According to r2SCAN+rVV10, orthorhombic Cr2Se2IBr(0 0 1) surface (Pmm2, no. 25) has a surface energy σ of 0.13 J m-2.

At the WC level, rhombohedral LaPdCuZn (R3m, no. 160) ((0001)-plane biaxial strain: -1%) shows a density of states within about 0.2 eV of the Fermi energy of 0.621 states/eV per atom and an average Fermi velocity of 4.885 10⁵ m/s.

According to r2SCAN+U, rhombohedral AlNpO3 (R-3c, no. 167) has a minimum aluminum–oxygen bond distance d_min of 1.89 Å and a minimum neptunium–oxygen bond distance d_min of 2.51 Å.

At the r2SCAN level, rhombohedral BaNiRh2 (R3m, no. 160) shows a shear modulus of 30.3 GPa, a Young modulus of 81.0 GPa, a Poisson coefficient of 0.34, a crystallographic density Dx of 7.49 g/cc, an inverse volume compressibility of 77.6 GPa and a Ranganathan–Ostoja-Starzewski anisotropy index of 7.6.

At the r2SCAN+rVV10 with HSE06 band edges level, a bilayer with Sb2Te2Se on top of PtSTe (remark: this method failed a lab check: barrier for holes) shows a valence band lineup (PtSTe measured from Sb2Te2Se) of 0.139 eV.

According to r2SCAN+rVV10, NiAl(110) on ZrO2(101) (tetragonal zirconia structure) (remark: this method failed a lab check: a work of adhesion's change between two substrates) has an interfacial work of separation of 1.02 J m-2, an interfacial work of adhesion (bounded above by 2γ of the metal) of 1.02 J m-2 and a contact angle of 119 degrees.

According to HSE06, cubic USb2 (Pa-3, no. 205) has a net magnetization of 0.67 Bohr magnetons per atom.

According to HSE06+D3, a two-dimensional crystal of monoclinic InGa5TeSe5 (Cm, no. 8) (1-layer) has a cleavage energy Ecl of 0.18 J m-2.